Computed values

Task: estimate the r²SCAN result for CdAl2Se4 [Fd-3m].
Answer: unit cell volume 1283 Å³, number of formula units Z 8 and volume per atom 22.91 Å³

Task: estimate the rVV10 result for Bi2S2BrI [Pmm2] (remark: doubtful: it relaxed to a cell whose proportions differ from the given one's by over 8%).
Answer: unit cell volume 199.3 Å³ and number of formula units Z 1

Task: estimate the HSE result for Fe1 P2 Ru1 [Imm2] (remark: doubtful: it relaxed to a cell whose proportions differ from the given one's by over 8%).
Answer: unit cell volume (8 atoms) 99.55 Å³

Q: What does r²SCAN give for Ag5NiSn2 [Pmm2]?
A: The unit cell volume is 141.7 Å³ and the number of atoms in the cell is 8.

Q: What does AM05+SOC give for Ba2 Mg1 Sr1 [F4̄3m]?
A: The unit cell volume is 718.2 Å³ and the number of formula units Z is 4.

Q: What does r²SCAN give for LaCoAl4 [Pmma]?
A: The unit cell volume is 217.1 Å³ and the number of atoms in the cell is 12.

Task: estimate the r²SCAN result for Be1 Cd1 O4 Sn1 [P4̄2c].
Answer: unit cell volume (14 atoms) 188.8 Å³

Q: What does HSE06+D3 give for C₁₆H₄Cl₄N₄ [P1̄]?
A: The unit cell volume (28 atoms) is 368.5 Å³ and the volume per atom is 13.16 Å³.